Calculated properties

GaBeBS4 (I-4) was studied in HSEsol, where its magnetic moment per formula unit equals 0.00 μB.